Computed values

| Crystal | Symmetry | Functional | Result |
|---|---|---|---|
| TiNiAl$_{6}$ | C2 | MEAM (force field) | volume of the unit cell 730.5 Å³; number of formula units Z 6 |
| Ba$_{4}$N$_{2}$HI | R$\bar{3}$m | DFT-r2SCAN | volume of the unit cell (hexagonal axes) 669.7 Å³; number of atoms in the cell 24; volume per atom 27.91 Å³ |
| ZrTiSe$_{4}$ | P$\bar{4}$m2 | PET-OMAD-S (machine-learned potential) | volume of the unit cell 132.1 Å³; number of formula units Z 1 |
| ordered Zn$_{0.25}$Cd$_{0.75}$S | P$\bar{4}$3m | DFT-PBEsol | volume of the unit cell (8 atoms) 185.2 Å³; volume per atom 23.15 Å³ |
| PaPSe | I4/mmm | DFT-r2SCAN | volume of the unit cell (12 atoms) 255.4 Å³ |
| Mn$_{4}$CoGe | Cmmm | MACE-MPA-0 (machine-learned potential) | volume of the unit cell 134.9 Å³; number of formula units Z 2 |
| Cs$_{2}$AgBiBr$_{6}$ double perovskite | - | DFT (LDA) | volume of the unit cell 1344 Å³; number of atoms in the cell 40 |
| Sn$_{2}$Si$_{3}$C$_{2}$Ge$_{3}$ | R3m | DFT-PBEsol | volume of the unit cell (hexagonal axes) 570.4 Å³; number of formula units Z 3 |